Simulation summary

According to r²SCAN, V₄SiSb₂ (I4/mcm) has an electrons per atom (filled shells, V 3d) of 4.0, a band centre from the Fermi level (filled shells, V 3d) of -1.99 eV, an electrons per atom (filled shells, Si 3p) of 3.1, a band centre from the Fermi level (filled shells, Si 3p) of -4.60 eV, an electrons per atom (filled shells, Sb 5s) of 1.6 and a band centre from the Fermi level (filled shells, Sb 5s) of -10.30 eV.

According to r²SCAN, Ni₄RuGa₅ (P4/mmm) has an electrons per atom (filled shells, Ni 3d) of 8.9, a band centre from the Fermi level (filled shells, Ni 3d) of -2.16 eV, an electrons per atom (filled shells, Ru 4d) of 7.5, a band centre from the Fermi level (filled shells, Ru 4d) of -2.37 eV, an electrons per atom (filled shells, Ga 4s) of 1.0 and a band centre from the Fermi level (filled shells, Ga 4s) of -7.84 eV.

According to r²SCAN, L21 Co₂NbAl has an electrons per atom (filled shells, Co 3d) of 7.8, a band centre from the Fermi level (filled shells, Co 3d) of -2.20 eV, an electrons per atom (filled shells, Nb 4d) of 4.4, a band centre from the Fermi level (filled shells, Nb 4d) of -3.01 eV, an electrons per atom (filled shells, Al 3p) of 2.5 and a band centre from the Fermi level (filled shells, Al 3p) of -3.41 eV.

At the r2SCAN+rVV10 level, C₁₆H₁₄N₂O (P2₁/m) shows an electrons per atom (filled shells, C 2p) of 2.7, a band centre from the valence band top (filled shells, C 2p) of -5.22 eV, an electrons per atom (filled shells, H 1s) of 0.7, a band centre from the valence band top (filled shells, H 1s) of -5.80 eV, an electrons per atom (filled shells, O 2p) of 4.6 and a band centre from the valence band top (filled shells, O 2p) of -3.92 eV.

According to r²SCAN, Y₆Mg₂₃Sn (Fm3̄m) has an electrons per atom (filled shells, Y 4d) of 2.6, a band centre from the Fermi level (filled shells, Y 4d) of -1.25 eV, an electrons per atom (filled shells, Sn 5s) of 1.4, a band centre from the Fermi level (filled shells, Sn 5s) of -7.31 eV, an electrons per atom (filled shells, Sn 5p) of 3.4 and a band centre from the Fermi level (filled shells, Sn 5p) of -1.90 eV.

At the r2SCAN+rVV10 level, C₂₄H₄₀N₂Si₂ (P1̄) shows an electrons per atom (filled shells, C 2p) of 3.1 and a band centre from the valence band top (filled shells, C 2p) of -4.05 eV.

At the r²SCAN level, TmHO (F-43m) shows an electrons per atom (filled shells, Tm 5d) of 1.4, a band centre from the valence band top (filled shells, Tm 5d) of -2.73 eV, an electrons per atom (filled shells, O 2p) of 4.9, a band centre from the valence band top (filled shells, O 2p) of -2.50 eV, an electrons per atom (filled shells, H 1s) of 1.2 and a band centre from the valence band top (filled shells, H 1s) of -1.98 eV.

According to r2SCAN+rVV10, KCeSiSe₄ (P2₁) has an electrons per atom (filled shells, K 3p) of 6.0, a band centre from the valence band top (filled shells, K 3p) of -14.27 eV, an electrons per atom (filled shells, Ce 5d) of 1.7, an electrons per atom (filled shells, Ce 4f) of 1.2, a band centre from the valence band top (filled shells, Ce 4f) of -0.25 eV and an electrons per atom (filled shells, Si 3p) of 2.3.